Computed values

Calculations on La2HfPt4Si3 (space group P-4m2) with r2SCAN yield a shear modulus of 42.3 GPa, a Young's modulus of 116 GPa, a Poisson ratio of 0.37, a density of 11.4 g/cm³, a hydrostatic bulk modulus of 145 GPa and a universal anisotropy index of 0.58.
Calculations on GaAs/Al0.375Ga0.625P0.6875Sb0.3125 on GaAs(001) with HSE06 with spin–orbit coupling yield an electron barrier from the first layer into the second of 0.259 eV, a hole barrier from the first layer into the second of -0.030 eV, a theoretical first layer's gap of 1.304 eV and a theoretical second layer's gap of 1.533 eV.
With r2SCAN, we obtain for La2 Mg3 Ru2 (space group No. 12) a field gradient Vzz (La) of 5.50 ×10²¹ V/m², a field gradient's asymmetry (La) of 0.36, a quadrupole coupling size (La) of 27.4 MHz, a highest NQR line (La) of 5.79 MHz, a field gradient Vzz (Ru) of 4.58 ×10²¹ V/m² and a field gradient's asymmetry (Ru) of 0.17.
Calculations on Ba1 O1 Sb2 Sc2 (space group No. 123) with r²SCAN+rVV10 yield a field gradient Vzz (O) of -1.69 ×10²¹ V/m², a field gradient's asymmetry (O) of 0.00, a quadrupole coupling size (O) of 1.05 MHz and a highest NQR line (O) of 0.314 MHz.
With r2SCAN, we obtain for GdRh2 (space group Fd-3m) a bulk modulus of 163 GPa.
Calculations on Fe1 Ge1 Ru1 V1 (space group No. 216) with r2SCAN yield a formation energy of -0.25 eV/atom.
With r2SCAN, we obtain for Mg1 S6 Se1 Zn6 (space group No. 160) a volume of 20.4 Å³/atom.
With r2SCAN, we obtain for Ge8 Ni7 Pt1 (space group No. 2) a formation energy of -0.29 eV/atom.
With r2SCAN, we obtain for Al1 Mn1 Ru2 (space group No. 123) an electrons per atom (filled shells, Ru 4d) of 7.5, a band centre from the Fermi level (filled shells, Ru 4d) of -2.38 eV, an electrons per atom (filled shells, Mn 3d) of 5.5, a band centre from the Fermi level (filled shells, Mn 3d) of -2.80 eV, an electrons per atom (filled shells, Al 3p) of 2.2 and a band centre from the Fermi level (filled shells, Al 3p) of -3.49 eV.
With r2SCAN, we obtain for Nb6MnFe (space group I4/mmm) an elastic constant (C11) of 170 GPa, an elastic constant (C12) of 126 GPa, an elastic constant (C13) of 114 GPa, an elastic constant (C33) of 243 GPa, an elastic constant (C44) of 28.4 GPa and an elastic constant (C66) of 56.3 GPa.
With r²SCAN+D3(BJ), we obtain for B1 Te1 (space group No. 166) a theoretical smallest direct gap of 2.697 eV.
Calculations on chalcopyrite-type CuPN2 (under biaxial strain of -0.8% in the (110) plane) with r²SCAN+D3(BJ) (remark: without LO-TO splitting) yield a highest zone-center phonon frequency of 1039 cm-1.
With r²SCAN with spin–orbit coupling, we obtain for Cr1 Mn1 P1 (space group No. 189) a spin magnetisation of 0.43 T.
Calculations on ordered PdTe1.6Se0.4 (space group No. 8) with r²SCAN+rVV10 yield an exfoliation energy of 38.4 meV/Å², an exfoliation energy of 177 meV/atom and a layer step in vacuum level of 0.28 eV.
With r2SCAN, we obtain for Co1 Cu1 Rb1 Se3 (space group No. 11) an interband ε2 (0.5 eV) of 14, an interband ε2 (0.75 eV) of 9.0, an interband ε2 (1 eV) of 3.9, an interband ε2 (1.25 eV) of 5.1, an interband ε2 (1.5 eV) of 5.3 and an interband ε2 (2 eV) of 11.
With G0W0+BSE, we obtain for Bi1 Cs1 F6 Zn1 (space group No. 149) (biaxially strained by -1.5% in the (10-10) plane, cell otherwise fixed) a binding energy of the lowest direct exciton of 1.754 eV, an energy of the lowest bright exciton of 6.348 eV and a refractive index at 589 nm with excitons of 1.540.
Calculations on Cs1 F2 H4 N1 (space group No. 62) with r²SCAN shifted to the HSE06 gap yield a refractive index at long wavelengths of 1.46, an electronic permittivity of 2.13, a refractive index at 589 nm of 1.47, a birefringence at long wavelengths of 0.013, a birefringence at 589 nm of 0.014 and a Abbe number of 84.
With r²SCAN+rVV10, we obtain for TlAgHg2Cl8 (space group P-1) an electrons per atom (filled shells, Tl 6s) of 1.1, a band centre from the valence band top (filled shells, Tl 6s) of -7.02 eV, an electrons per atom (filled shells, Tl 6p) of 1.3, an electrons per atom (filled shells, Ag 4d) of 9.9, a band centre from the valence band top (filled shells, Ag 4d) of -1.79 eV and an electrons per atom (filled shells, Hg 5d) of 9.9.
With r2SCAN, we obtain for a Cu2 O4 Sn1 Zn1(111) slab (space group No. 12) a surface energy of 0.78 J/m2.
Calculations on Cl4 Na1 Tc1 (space group No. 2) with r²SCAN+rVV10 shifted to the HSE06 gap yield a refractive index at long wavelengths of 2.08, an electronic permittivity of 4.33, a refractive index at 589 nm of 2.20, a birefringence at long wavelengths of 0.091, a birefringence at 589 nm of 0.126 and a Abbe number of 10.
With HISS, we obtain for FeNb2TeS5 (space group Cm) a net magnetic moment of 0.18 μB/atom.
With r2SCAN, we obtain for Ta6W5Cr (space group Immm) a formation energy of -0.06 eV/atom.
With r2SCAN, we obtain for Mg2Pd3Cu (space group P4/mmm) (remark: elastically unstable) a density of 8.10 g/cm³.
With r2SCAN, we obtain for CrRh12Ir3 (space group P4/mmm) a site moments (Cr) of 2.71 μB.